First-principles data

ordered Pd2Sn0.5Si0.5 (Pnma, orthorhombic) was studied in r2SCAN meta-GGA, where its calculated band gap equals 0.00 eV.
Within HISS, ordered Ba0.5Ca0.5O (P6_3/mmc, hexagonal) is found to have a calculated band gap of 4.97 eV.
Within HSEsol, In2MnZnF6 (Fm-3m, cubic) (-1% uniaxial strain along [110]) is found to have a calculated band gap of 3.59 eV.
Gd3Lu4ScH8O8 (P-4, tetragonal) was studied in HSE06 hybrid DFT, where its calculated band gap equals 4.20 eV.